r²SCAN+U shifted to the HSE06 gap predicts that CeNaRb$_2$Cl$_6$ (space group Fm$\bar{3}$m) has an onset of direct absorption at 10 per μm of 7.93 eV, a direct absorption at 589 nm of 0.00 per μm and an efficiency of an ideal solar cell 0.5 μm thick by direct absorption of 0.0 %.

r²SCAN+rVV10 shifted to the HSE06 gap predicts that GeTe (space group Cmcm) has an onset of direct absorption at 10 per μm of 0.91 eV and an efficiency of an ideal solar cell 0.5 μm thick by direct absorption of 11.6 %.

r²SCAN shifted to the HSE06 gap predicts that Ga$_3$Na$_4$Ge$_3$O$_{12}$Cl (space group P$\bar{4}$3n) has an onset of direct absorption at 10 per μm of 6.04 eV, a direct absorption at 589 nm of 0.00 per μm and an efficiency of an ideal solar cell 0.5 μm thick by direct absorption of 0.0 %.

r²SCAN+U+rVV10 shifted to the HSE06 gap gives VNaK$_2$Cl$_6$ (space group Fm$\bar{3}$m) an onset of direct absorption at 10 per μm of 4.33 eV, a direct absorption at 589 nm of 0.00 per μm and an efficiency of an ideal solar cell 0.5 μm thick by direct absorption of 0.9 %.

r²SCAN shifted to the HSE06 gap predicts that SrBa$_3$O$_4$ (space group Pm$\bar{3}$m) has an onset of direct absorption at 10 per μm of 4.86 eV, a direct absorption at 589 nm of 0.00 per μm and an efficiency of an ideal solar cell 0.5 μm thick by direct absorption of 0.7 %.

r²SCAN shifted to the HSE06 gap gives TmErF$_6$ (space group Fm$\bar{3}$m) an onset of direct absorption at 10 per μm of 10.43 eV, a direct absorption at 589 nm of 0.00 per μm and an efficiency of an ideal solar cell 0.5 μm thick by direct absorption of 0.0 %.

r²SCAN+U shifted to the HSE06 gap predicts that CrF$_3$ (space group Fd$\bar{3}$m) has an onset of direct absorption at 10 per μm of 5.78 eV, a direct absorption at 589 nm of 0.00 per μm and an efficiency of an ideal solar cell 0.5 μm thick by direct absorption of 0.0 %.

r²SCAN shifted to the HSE06 gap gives Np$_2$CuAgO$_8$ (space group P$\bar{1}$) an onset of direct absorption at 10 per μm of 1.98 eV, a direct absorption at 589 nm of 37 per μm and an efficiency of an ideal solar cell 0.5 μm thick by direct absorption of 21.0 %.

r²SCAN+U shifted to the HSE06 gap gives CeAgCs$_2$Cl$_6$ (space group Fm$\bar{3}$m) an onset of direct absorption at 10 per μm of 6.14 eV, a direct absorption at 589 nm of 0.00 per μm and an efficiency of an ideal solar cell 0.5 μm thick by direct absorption of 0.0 %.

r²SCAN shifted to the HSE06 gap+SOC gives Pb$_3$RaCl$_8$ (space group Pm$\bar{3}$m) an onset of direct absorption at 10 per μm of 4.47 eV, a direct absorption at 589 nm of 0.00 per μm and an efficiency of an ideal solar cell 0.5 μm thick by direct absorption of 0.0 %.

r²SCAN shifted to the HSE06 gap predicts that Pd$_2$Rb$_6$O$_5$ (space group Cm) has an onset of direct absorption at 10 per μm of 1.83 eV and an efficiency of an ideal solar cell 0.5 μm thick by direct absorption of 27.3 %.

r²SCAN shifted to the HSE06 gap gives cubic perovskite SnSrO$_3$ an onset of direct absorption at 10 per μm of 5.42 eV, a direct absorption at 589 nm of 0.00 per μm and an efficiency of an ideal solar cell 0.5 μm thick by direct absorption of 0.0 %.